Crystal & Symmetry & Theory & Result \\
\hline
GaPd$_6$Fe & P4/mmm, No. 123 & r²SCAN with spin–orbit coupling & magnetic anisotropy energy -0.15 meV per magnetic atom; spin magnetisation 0.47 T \\
Ca2CrNbO6 & Fm-3m & r²SCAN with spin–orbit coupling & magnetic anisotropy energy -0.011 meV per magnetic atom \\